DFT results

Within DFT-r2SCAN, brownmillerite GaO$_{5}$ScSr$_{2}$ (for T = 600 K) is found to have a lattice contribution to the thermal conductivity along a within one grain of size 100 nm of 1.7 W/m·K, a κ$_{L}$ along b in a single 100 nm grain of 1.7 W/m·K and an intragrain lattice thermal conductivity along c for a grain size of 100 nm of 1.7 W/m·K.
monoclinic AsCd$_{2}$Ge$_{2}$P$_{3}$ in #5 (for T = 600 K) was studied in DFT-r2SCAN, where its lattice contribution to the thermal conductivity along a within one grain of size 100 nm equals 2.1 W/m·K, its κ$_{L}$ along b in a single 100 nm grain equals 2.2 W/m·K and its intragrain lattice thermal conductivity along c for a grain size of 100 nm equals 2.3 W/m·K.